DFT results

formula & space group & system & functional & remark & result & measured \\
\hline
SnAg$_{2}$BaSe$_{4}$ & I222, orthorhombic & silver antisite on the barium site & r2SCAN+rVV10 with HSE06 band edges & - & transition level above valence band (0/-1) 0.03 eV; transition level below conduction band (0/-1) 0.83 eV & - \\
Co$_{2}$Mo & Fd$\bar{3}$m, cubic & - & PBEsol & - & magnetic moment 0.38 μB/atom & - \\
MgHg3Br8 & R-3m & - & r2SCAN+rVV10 & - & field gradient Vzz (Mg) 0.052 ×10²¹ V/m²; field gradient's asymmetry (Mg) 0.01; quadrupole coupling size (Mg) 0.248 MHz; highest NQR line (Mg) 0.074 MHz & - \\
VAlAsO$_{6}$ & P4$_{2}$nm, tetragonal & - & r2SCAN+U & - & electrons per atom (filled shells, As 4p) 1.2; band centre from the valence band top (filled shells, As 4p) -6.29 eV; electrons per atom (filled shells, O 2p) 5.0; band centre from the valence band top (filled shells, O 2p) -3.42 eV & - \\
AlInBeS$_{4}$ & I$\bar{4}$, tetragonal & - & r2SCAN & - & volume 21.0 Å³/atom & - \\
TiSi$_{2}$Se$_{6}$ & P$\bar{3}$1m, trigonal & - & r2SCAN & - & density 5.158 g/cm³; mean distance to the nearest neighbour 2.466 Å; lattice constant a 6.184 Å; lattice constant c 5.617 Å; mean distance from the Se site to its 3 nearest neighbours 2.492 Å & - \\
Al$_{3}$Zr$_{2}$ & Fdd2, orthorhombic & - & r2SCAN & - & mean Bader charge (Zr) 1.06 e; mean Bader charge (Al) -0.71 e & - \\
Fe$_{2}$O$_{3}$ & C2/m, monoclinic & - & the RPA on formation and cohesion (on r2SCAN's orbitals) & from ferromagnetic bcc Fe and O2 molecules & formation energy by the RPA -1.66 eV per atom & Fe2O3 (hematite, R-3c): formation enthalpy = -822.54 kJ/mol (298 K) \\
LuScNi2Ga4 & Amm2 & - & HSE06 & - & density of states within about 0.4 eV of the Fermi level 0.313 states/eV per atom; shear modulus (Hill average) 66.48 GPa; Young's modulus (Hill average) 166.4 GPa; highest zone-centre vibration of the computed cell 243.6 cm⁻¹; energy of mixing from ScNiGa2 and LuNiGa2 in the Cmcm structure 3.901 meV/atom; Poisson's ratio (Hill average) 0.252 & - \\
Ag$_{2}$BaSiSe$_{2}$S$_{2}$ & C2, monoclinic & - & r2SCAN+rVV10 and r2SCAN & - & elastic constant (C11) 60.0 GPa; elastic constant (C12) 38.2 GPa; elastic constant (C13) 24.5 GPa; elastic constant (C22) 104 GPa; elastic constant (C23) 46.2 GPa; elastic constant (C33) 62.6 GPa & - \\
CaAl2Ge2 & P-3m1 & holes & r2SCAN + SOC & The undoped crystal's own electrons and holes change the coefficient by 10 μV/K or more up to 10²⁰ per cm³ at 300 K, up to 10²⁰ at 600 K and up to 10²⁰ at 900 K, and the second set's often at heavier doping and lower temperature too. Those values, of which some even have their sign reversed, hang on the overlap, and on giving electrons and holes the same relaxation time. r2SCAN can close a real gap. HSE06 gives these bands no gap & Seebeck coefficient at 900 K (doping 1e+18 per cm³) -68 μV/K; Seebeck coefficient at 900 K (doping 1e+19 per cm³) -66 μV/K; Seebeck coefficient at 900 K (doping 1e+20 per cm³) -37 μV/K; Seebeck coefficient at 900 K (doping 1e+21 per cm³) 71 μV/K & - \\
Li$_{4}$Ni$_{3}$SnP$_{4}$O$_{16}$ & Pm, monoclinic & - & r2SCAN+U & - & density 3.88 g/cm³; energy above competing phases 58 meV/atom & - \\